Computed values

## Ba2CaP2 (P21/c, No. 14), mobile electrons
r²SCAN + spin-orbit coupling results
thermoelectric power (TEP) at room temperature with doping of 1e+18 per cubic centimetre: -562 uV/K
thermoelectric power (TEP) at room temperature with doping of 1e+19 per cubic centimetre: -364 uV/K
thermoelectric power (TEP) at room temperature with doping of 1e+20 per cubic centimetre: -172 uV/K
thermoelectric power (TEP) at room temperature with doping of 1e+21 per cubic centimetre: -38 uV/K